DFT results

MACE-MPA-0 (machine-learned potential) gives Ni₂CoFe in Fm-3m a volume of the conventional unit cell (16 atoms) of 182.6 Å³. PBEsol predicts that Pt₂PdPbO₆ in Cmmm has a unit-cell volume (20 atoms) of 247.3 Å³. HSE06 predicts that Cr₂MnS₄ in P6₃mc has a volume of the unit cell (28 atoms) of 511.6 Å³. r²SCAN gives orthorhombic Ruddlesden–Popper Ni₃La₄O₁₀ in Cmce a volume of the conventional unit cell (Z = 4) of 828.9 Å³. rMS-RPBEl gives RuNbTa₂ in Fm-3m a unit cell volume of 263.4 Å³ and a number of atoms in the cell of 16. rev-vdW-DF2 predicts that AlScBN₃ in Cmcm has a conventional cell volume (Z = 4) of 237.4 Å³. PBEsol gives Al₈Ag₂Ni₂W₃Ru in Fmmm a unit cell volume of 909.9 Å³ and a number of formula units Z of 4. r²SCAN gives Na₂O in P4₂/mnm a unit cell volume (6 atoms) of 97.72 Å³. r²SCAN predicts that ZnY₆Si₂S₁₄ in P3 has a conventional cell volume of 476.8 Å³, a number of formula units Z of 1 and a volume per atom of 20.73 Å³. LDA predicts that CuOsSc₂ in P4/mmm has a cell volume V (Z = 1) of 63.85 Å³. r²SCAN predicts that Mg₄Se₃S in R3m has a volume of the unit cell (hexagonal axes) of 759.4 Å³ and a number of formula units Z of 3. MACE-MPA-0 (machine-learned potential) gives HfGa₂BaO₆ in P4/mmm a cell volume (Z = 1) of 117.3 Å³. PBEsol gives KRbCs₄Sb₂ in P-6m2 a unit cell volume of 397.8 Å³ and a number of formula units Z of 1. PET-OMAD-S (machine-learned potential) gives Mg2Pt4AlGa3 in C2 a unit cell volume of 662.6 Å³, a number of formula units Z of 4 and a volume per atom of 16.56 Å³. MACE-MPA-0+D3(BJ) (machine-learned potential) gives Zr₂HfS₂Se₄ in P3m1 a volume of the unit cell (9 atoms) of 211.2 Å³. PET-OMat-S (machine-learned potential) gives epsilon-Fe a cell volume (2 atoms) of 20.41 Å³. PET-OMAD-S (machine-learned potential) predicts that ordered Sc₀.₅Ga₀.₅N in C2/m has a unit-cell volume of 249.3 Å³, a number of atoms in the cell of 24 and a volume per atom of 10.39 Å³. PBEsol gives CuScSeS in Cm a unit cell volume of 449.8 Å³, a number of atoms in the cell of 24 and a volume per atom of 18.74 Å³. PBEsol gives Cr₅Te₃S₅ in Cm a unit cell volume of 487.2 Å³ and a number of atoms in the cell of 26. r²SCAN predicts that FePrO₃ in I4/mmm has a unit cell volume (Z = 8) of 476.8 Å³. PBEsol predicts that zinc-blende GaAs in F-43m has a unit-cell volume (8 atoms) of 184.3 Å³ and a volume per atom of 23.03 Å³. PBEsol predicts that Cs2NaLaBr4Cl2 in I4/mmm has a cell volume (Z = 2) of 719.9 Å³ and a volume per atom of 36.00 Å³. r²SCAN gives Co₃MnCaB₄ in P-1 a volume of the unit cell (Z = 2) of 185.0 Å³. SevenNet-l3i5 (machine-learned potential) gives Au₂AgI₄ in C2 a unit cell volume of 582.1 Å³, a number of atoms in the cell of 14 and a volume per atom of 41.58 Å³. r²SCAN gives Zn₄ScLa₃ in P4/mmm a unit cell volume (Z = 1) of 193.6 Å³. r2SCAN+rVV10 gives beta-K2SO4-type ZnCs₂Cl₄ a conventional cell volume of 897.4 Å³, a number of atoms in the cell of 28 and a volume per atom of 32.05 Å³. r²SCAN gives Ta₆ScGe in P-1 a volume of the conventional unit cell (Z = 8) of 1181 Å³. TM predicts that ordered Ga₀.₂Al₀.₈P in I-4 has a volume of the unit cell of 403.7 Å³ and a number of atoms in the cell of 20. r²SCAN gives InSbS₂ in C2/m a cell volume (Z = 4) of 428.7 Å³. r²SCAN gives PtPdMo₃N in P2₁3 a volume of the unit cell (Z = 4) of 319.7 Å³. HSE06 gives Bi₂BaS₄ in Cmcm a unit-cell volume of 766.4 Å³, a number of atoms in the cell of 28 and a volume per atom of 27.37 Å³. r²SCAN predicts that ZnMg₆CaO₈ in P4/mmm has a conventional cell volume (Z = 1) of 160.6 Å³.